First-principles data

Formula & Symmetry & System & Method & Remark & Result \\
\hline
Y₃RuO₇ & C222₁ & O 1s XPS peak & HSE06 & - & binding energy relative to the valence band maximum 526.38 eV \\
Zr5Al3N & P63/mcm & - & r2SCAN & - & Zr 4d electron count per atom (filled states) 2.9; band center ε_4d − EF of occupied Zr states -1.82 eV; Al 3p electron count per atom (filled states) 2.3; band center ε_3p − EF of occupied Al states -1.86 eV; N 2p electron count per atom (filled states) 4.1; band center ε_2p − EF of occupied N states -4.45 eV \\
SrTiN2 & P4/nmm & at 300 K & r2SCAN & - & median MFP of heat-carrying phonons 28 nm; median vg of heat-carrying phonons 3.3 km/s; median τph (heat carriers) 9.8 ps \\
CaSn₂O₅ & Cmcm & - & r2SCAN & - & ∂Eg/∂p 51.3 meV/GPa; calculated band gap volume deformation potential -7.34 eV; calculated aV (lowest direct gap) -7.40 eV; bulk modulus (K) 143 GPa \\
PbClI & P1̄ & - & LDA & - & atomic volume 32.8 Å³ per atom \\
PdAg2 & I4/mmm & - & r2SCAN & - & ε2^inter(3 eV) 8.7; ε2^inter(5 eV) 4.0 \\
Ba8NiPt3 & R-3m & - & SevenNet-0 (machine-learned potential) & - & heat of formation -0.56 eV per atom \\
P3121 Te(10-10) on I-4 ZnIn2Se4(001) & - & - & r2SCAN+rVV10 with HSE06 band edges & - & band offset VBM(Te) − VBM(ZnIn₂Se₄) 0.71 eV; band offset CBM(Te) − CBM(ZnIn₂Se₄) -0.70 eV \\
CaSe₂ & I4/mcm & T/K = 600 & r2SCAN & - & 50% thermal conductivity accumulation frequency 62 cm-1; 90% thermal conductivity accumulation frequency 127 cm-1 \\
ekanite (Ca₂ThSi₈O₂₀) & - & Ca monovacancy & r2SCAN with HSE06 band edges & further charges may be stable & zero-phonon line for electron capture in charge state -1 4.03 eV; Franck–Condon shift for electron capture at charge -1 1.66 eV; average phonon energy ⟨ħω⟩ for electron trapping at a defect of charge -1 79 meV; S (Huang–Rhys, lower bound) for e⁻ capture at q = -1 21.1; classical energy barrier to non-radiative electron capture by the defect in charge state -1 0.85 eV; photoluminescence peak energy for radiative recombination of a conduction-band electron with the defect in charge state -1 2.37 eV \\
LaZnAl₂ & Pnma & - & r2SCAN & - & colour parameter L* 79; CIE a* -2; CIELAB b* -1; chroma (C*ab) 2 \\
Sr2ZnFeO6 & Fm-3m & - & HSE06 & - & highest Fe on-site moment magnitude within atom-centered spheres 2.63 μB; highest O on-site moment magnitude within atom-centered spheres 0.18 μB \\
Ba₂Ti₆O₁₁N₂ & Cm & - & r2SCAN & - & electron polaron coupling constant α 4.07; electron polaron stabilization energy 328 meV; hole Fröhlich parameter αh 4.11; hole polaron stabilization energy 326 meV; average LO phonon energy 77 meV \\
Sr₃Sn₂O₇ & Cmcm & neutral O monovacancy, 4c site (0, 0.68, 0.25), under O-rich conditions & r2SCAN & - & unrelaxed formation energy E_f 4.93 eV; total magnetic moment change ΔM 0.0 μB \\
BaSb₃(100) surface & C2/m & top layer Sb, then 2 Sb & r2SCAN+rVV10 & - & Δz of surface Sb (positive away from the slab center) -0.85 Å \\
SbN₂F₅ & Immm & mobile electrons & HSE06+SOC & - & S (900 K, doping 1e+18 cm⁻³) -683 μV/K; S (900 K, doping 1e+19 cm⁻³) -485 μV/K; S (900 K, doping 1e+20 cm⁻³) -290 μV/K; S (900 K, doping 1e+21 cm⁻³) -121 μV/K \\